Calculated properties

We ran r2SCAN+rVV10 on C8H12Br2Se in C2/c, No. 15 and found that its field gradient Vzz (Se) is -56.7 ×10²¹ V/m², its field gradient's asymmetry (Se) is 0.38, its field gradient Vzz (Br) is 64.7 ×10²¹ V/m², its field gradient's asymmetry (Br) is 0.02, its quadrupole coupling size (Br) is 483 MHz and its highest NQR line (Br) is 241 MHz.
When vanadium monoselenide in P63/mmc, No. 194 is calculated with LDA+SOC (remark: not the ground state), the density of states within about 0.2 eV of the Fermi level is 1.237 states/eV per atom, the largest spin moment on one atom is 2.052 μB and the largest orbital moment on one atom, in size is 0.044 μB.
When Sc incorporated on the Hf sublattice (Sc_Hf) (site 1 of 2) in Hf3ZrC4 in P4/mmm, No. 123 (1 in 12) is calculated with r2SCAN+rVV10+SOC, the density of states within about 0.4 eV of the Fermi level is 0.149 states/eV per atom.
We ran r2SCAN on ScHfTi2CoPd11 in Amm2, No. 38 and found that its shear modulus is 77 GPa and its Young's modulus is 203 GPa.
When S on N's site in β-SrCN2 in R-3m is calculated with r2SCAN with HSE06 band edges, the transition level above valence band (+1/-1) is 2.57 eV and the transition level below conduction band (+1/-1) is 1.81 eV.
When Ca3Al2P4 in C2/c, No. 15 is calculated with r2SCAN, the hole mass (along c) is 0.22 m_e, the hole mass (along b) is 0.71 m_e and the hole mass (along a) is 1.1 m_e.
When Co2NiGe in I4/mmm, No. 139 is calculated with r2SCAN, the interband ε2 (3 eV) is 13 and the interband ε2 (5 eV) is 7.5.
When BaPbC4N4S4 in C2, No. 5 is calculated with HSE06, the calculated smallest direct gap is 3.967 eV.
When In4NP2As in Pm, No. 6 (-2% biaxial strain in the (100) plane) is calculated with PET-OMat-S (machine-learned potential), the volume is 23 Å³/atom.
When electrons in Al4GeS7 in Pmn21 is calculated with HSE06+SOC, the Seebeck coefficient at 300 K (doping 1e+18 per cm³) is -552 μV/K, the Seebeck coefficient at 300 K (doping 1e+19 per cm³) is -357 μV/K, the Seebeck coefficient at 300 K (doping 1e+20 per cm³) is -179 μV/K and the Seebeck coefficient at 300 K (doping 1e+21 per cm³) is -67 μV/K.
When the H-P pair (H_i–P_Si) in β-silicon nitride is calculated with HSE06, the metastable transition level above valence band (+2/+1) is 3.33 eV, the metastable transition level below conduction band (+2/+1) is 2.45 eV, the metastable transition level above valence band (+1/0) is 1.27 eV, the metastable transition level below conduction band (+1/0) is 4.51 eV, the metastable transition level above valence band (0/-1) is 4.51 eV and the metastable transition level below conduction band (0/-1) is 1.27 eV.
When the S self-interstitial (S_i) in Zn4SeS3 in P-43m, No. 215 is calculated with r2SCAN with HSE06 band edges, the zero phonon line (electron capture at charge +1) is 2.53 eV, the relaxation energy (electron capture at charge +1) is 0.38 eV, the mean phonon energy (electron capture at charge +1) is 39 meV, the lower bound on the Huang Rhys factor (electron capture at charge +1) is 9.8, the classical barrier to nonradiative capture (electron capture at charge +1) is 3.05 eV and the emission peak if radiative (electron capture at charge +1) is 2.15 eV.
We ran r2SCAN on ZrTa3N6 in P21/m, No. 11 and found that its magnetic moment is 0.0 μB/atom.
We ran LDA on Li2SiTeO6 in R3, No. 146 and found that its hole mass (harmonic mean over directions) is 2.784 m_e.
When In incorporated on the Sn sublattice (In_Sn) in RuSn2 in I4/mcm, No. 140 (1 in 16) is calculated with r2SCAN+SOC, the density of states within about 0.4 eV of the Fermi level is 0.638 states/eV per atom.
When BaTa2F12 in P1, No. 1 is calculated with r2SCAN, the volume is 17 Å³/atom.
We ran r2SCAN+rVV10 with HSE06 band edges on MoSTe on ZrS2 (remark: unreliable, as it has next to no gap) and found that its electron barrier from the lower sheet into the upper is 1.25 eV.
We ran HSE06 on the N-B pair (N_O–B_Mg) in magnesium oxide in Fm-3m, No. 225 (remark: shallow levels aren't counted) and found that its lowest stable charge is -2 e.
When Sr3Zn3In2 in Cmcm, No. 63 is calculated with r2SCAN, the wavelength (dip in reflectance) is 420 nm and the reflectance (dip in reflectance) is 47 %.
When Ta5Ru6Ge in Immm, No. 71 is calculated with r2SCAN, the elastic constant (C44) is 79.3 GPa, the elastic constant (C55) is 114 GPa and the elastic constant (C66) is 107 GPa.
We ran r2SCAN on the Mössbauer hyperfine parameters of 121Sb in La6SnSb in P4/mmm, No. 123 and found that its isomer shift against InSb (Sb) is 1.55 mm/s, its quadrupole coupling (Sb) is 0.32 mm/s, its field gradient Vzz (Sb) is -0.74 ×10²¹ V/m² and its field gradient's asymmetry (Sb) is 0.00.
When La3Si4 in Cmcm, No. 63 is calculated with r2SCAN, the plasma frequency is 2.52 eV, the rms Fermi velocity is 3.77 ×10⁵ m/s, the resistivity times mean free path is 31.2 ×10⁻¹⁶ Ω m², the lowest plasma frequency is 1.91 eV, the highest plasma frequency is 3.29 eV and the resistivity times mean free path along best axis is 18.0 ×10⁻¹⁶ Ω m².
When La4Ga3 in R-3, No. 148 is calculated with r2SCAN (remark: metallic, and in good metals electrons carry most of the heat), the bulk over shear modulus is 3.69, the longitudinal sound speed is 2.97 km/s, the transverse sound speed is 1.33 km/s, the mean sound speed is 1.50 km/s, the Debye temperature is 147 K and the minimum lattice thermal conductivity is 0.34 W/(m K).
We ran r2SCAN on Rb2ThF6 in P-62m and found that its mean Bader charge (Rb) is 0.91 e, its mean Bader charge (Th) is 3.03 e and its mean Bader charge (F) is -0.81 e.
We ran r2SCAN+rVV10 on BaAl2Se4 in Cccm, No. 66 and found that its mean on site force constant (Ba) is 61 N/m, its mean on site force constant (Al) is 178 N/m and its mean on site force constant (Se) is 122 N/m.
When Ba2PtIn2 in C2/m, No. 12 is calculated with r2SCAN, the interband ε2 (3 eV) is 8.9 and the interband ε2 (5 eV) is 3.6.
We ran r2SCAN on Pd2Cu in I4/mmm and found that its mean interband ε2 from 800 to 2500 nm is 39.
We ran PBEsol on Pb3F4Br2 in P-3m1, No. 164 and found that its volume is 23 Å³/atom.
We ran HSE06 on the (100) surface of SnP2O3Cl8 in P-1, No. 2 (Cl termination above Cl and Cl, from the bulk band edges) and found that its surface ionization energy is 7.9 eV.
When Ba6Sb2PS in P21/c is calculated with r2SCAN+rVV10, the states at the Fermi level is 0.36 per eV per atom.
When Fe4Ga3Ge in P4/mmm, No. 123 is calculated with PBEsol, the magnetic moment is 0.2 μB/atom.
When Zr4Cr2IrRh in P4/mmm, No. 123 (on the lattice of Nb4Cr2IrRh) is calculated with PBEsol, the magnetic moment is 0.1 μB/atom.